Calculated properties

| compound | symmetry | functional | result |
|---|---|---|---|
| YZrB4 | P6/mmm | DFT (PBEsol) | cell volume (6 atoms) 65.30 Å³ |
| MgFeAg2 | P4/nmm | r2SCAN meta-GGA | volume of the unit cell 260.8 Å³; number of atoms in the cell 16 |